Formula	Space group	Theory	Result
rock-salt CdSe	-	r2SCAN+rVV10	unit cell volume (Z = 4) 180.9 Å³
Nb(SeO$_3$)F$_3$	R$\bar{3}$	r2SCAN+rVV10	unit cell volume (hexagonal axes, Z = 6) 678.7 Å³
B$_3$NPAs	Cm	GFN1-xTB (tight binding)	unit cell volume 248.5 Å³; number of atoms in the cell 24; volume per atom 10.35 Å³
CdInSbTe	R3m	PET-OMat-S (machine-learned potential)	unit cell volume (hexagonal axes, Z = 3) 439.6 Å³; volume per atom 36.63 Å³
GaAlN$_2$	Cm	PET-OMAD-S (machine-learned potential)	unit cell volume 262.2 Å³; number of formula units Z 6; volume per atom 10.92 Å³
Ga4AlAs3N2	C2	PET-OMat-S+D3(BJ) (machine-learned potential)	cell volume 344.6 Å³; number of formula units Z 2
Co$_2$SiGe	P2$_1$	DFT-PBEsol	cell volume V 89.80 Å³; number of formula units Z 2
Sr$_2$Pt$_3$LiSb$_4$	P$\bar{4}$m2	DFT (r2SCAN)	volume of the unit cell (10 atoms) 236.0 Å³
Pr$_4$O$_5$Se	Cm	DFT (r2SCAN)	volume of the unit cell 372.4 Å³; number of formula units Z 2
Y2Zn4AlGa3	C222	MS1	volume of the conventional unit cell 357.4 Å³; number of formula units Z 2
MgTiPt$_6$	P4/mmm	hybrid DFT (HSE06)	unit cell volume (8 atoms) 119.5 Å³
ZnAlGaSe$_4$	I$\bar{4}$	DFT-PBE	conventional cell volume (14 atoms) 349.4 Å³; volume per atom 24.96 Å³